Simulation summary

Crystal; Space group; Method; Total magnetic moment per formula unit [μB]
Sc2SiO5; Pnnm; r2SCAN; 0.00